Calculated properties

According to GFN1-xTB (tight binding), CuPt-ordered GaP0.5As0.5 (biaxially strained by +0.75% in the (0001) plane) has an energy relative to the unstrained structure of 1.013 meV atom⁻¹ and an average of the two in-plane principal stresses (tension taken as positive) of 0.966 GPa.

According to PET-MAD-S 1.6 (machine-learned potential), the titanium niobium tungsten carbide TiNb5W2C4 (Pm, #6) (+1.6% [001] uniaxial strain, lateral dimensions fixed) has an energy relative to the unstrained structure of 3.874 meV atom⁻¹ and an applied uniaxial stress (σ > 0 for tension) of 5.794 GPa.